Computed values

rhombohedral ScZnAlO4 (R3m, no. 160) was studied in DFT-LDA, where its unit cell volume (hexagonal axes, 21 atoms) equals 220.5 Å³ and its volume per atom equals 10.50 Å³.

Within r2SCAN meta-GGA, orthorhombic SrPd2Sb (Pmmn, no. 59) is found to have a unit cell volume (Z = 2) of 189.8 Å³ and a volume per atom of 23.73 Å³.

cubic double perovskite Sr2MgTeO6 (Fm-3m, no. 225) was studied in r2SCAN meta-GGA, where its unit cell volume (Z = 4) equals 497.2 Å³.

rhombohedral Mg5S2Se2Te (R3m, no. 160) was studied in RPBE, where its unit cell volume (hexagonal axes) equals 845.7 Å³ and its number of formula units Z equals 3.

Within PBE0, monoclinic In3GaAlP5 (Cm, no. 8) is found to have a unit cell volume (20 atoms) of 467.6 Å³.

Within r2SCAN meta-GGA, orthorhombic Mo5B6 (Cmmm, no. 65) is found to have a unit cell volume (Z = 2) of 216.7 Å³ and a volume per atom of 9.850 Å³.

Sc4MgO (C2/c) was studied in r2SCAN meta-GGA, where its unit cell volume (24 atoms) equals 478.1 Å³ and its volume per atom equals 19.92 Å³.

Within HSE06 hybrid DFT, orthorhombic HfNbN (Cmmm, no. 65) is found to have a unit cell volume of 172.3 Å³ and a number of formula units Z of 4.

monoclinic magnesium scandium sulfide (MgSc2S4) (C2/m, no. 12) was studied in r2SCAN meta-GGA, where its unit cell volume equals 539.8 Å³ and its number of atoms in the cell equals 28.

triclinic Lu4Sc9Si2S11 (P-1, no. 2) was studied in r2SCAN meta-GGA, where its unit cell volume equals 488.3 Å³, its number of formula units Z equals 1 and its volume per atom equals 18.78 Å³.

Within SOGGA11, hexagonal NbNi3 (P6_3/mmc, no. 194) is found to have a unit cell volume of 103.4 Å³ and a number of formula units Z of 2.

Within r2SCAN+U, CaTiP2O6 (P-1) is found to have a unit cell volume of 527.6 Å³ and a number of formula units Z of 4.

triclinic KBaScGe2O7 (P-1, no. 2) was studied in r2SCAN meta-GGA, where its unit cell volume (Z = 2) equals 356.4 Å³.

tetragonal CaLaMg2Au4 (P4/mmm, no. 123) was studied in r2SCAN meta-GGA, where its unit cell volume equals 175.3 Å³, its number of atoms in the cell equals 8 and its volume per atom equals 21.91 Å³.

Sr3(BO3)2 (R-3c) was studied in r2SCAN meta-GGA, where its unit cell volume (hexagonal axes, Z = 6) equals 889.7 Å³.

Within Stillinger-Weber (force field), orthorhombic Cd2Zn2S3Se (Pmm2, no. 25) is found to have a unit cell volume of 183.4 Å³ and a number of atoms in the cell of 8.

rhombohedral PbHgSe2 (R3m, no. 160) was studied in DFT-LDA, where its unit cell volume (hexagonal axes) equals 343.3 Å³ and its number of formula units Z equals 3.

Within r2SCANh, rhombohedral BaAl9Bi2Sb7Te (R3m, no. 160) is found to have a unit cell volume (hexagonal axes) of 1862 Å³, a number of atoms in the cell of 60 and a volume per atom of 31.04 Å³.

tetragonal CuMg2InSe4 (I-42m, no. 121) was studied in r2SCAN meta-GGA, where its unit cell volume (16 atoms) equals 406.9 Å³ and its volume per atom equals 25.43 Å³.

Within DFT (PBEsol), rhombohedral GeTi3O8 (R3m, no. 160) is found to have a unit cell volume (hexagonal axes, 36 atoms) of 842.5 Å³.

triclinic AgPt3Au4Al8 (P1, no. 1) was studied in HSE06 hybrid DFT, where its unit cell volume equals 265.1 Å³ and its number of formula units Z equals 1.

Within MACE-MPA-0 (machine-learned potential), orthorhombic Ba2AgO3 (Immm, no. 71) is found to have a unit cell volume (12 atoms) of 227.6 Å³.

orthorhombic arsenic trioxide (As2O3) (Fdd2, no. 43) was studied in r2SCAN+rVV10, where its unit cell volume (Z = 8) equals 668.4 Å³.

tetragonal CaMn4Al8 (I4/mmm, no. 139) was studied in r2SCAN meta-GGA, where its unit cell volume equals 415.0 Å³ and its number of atoms in the cell equals 26.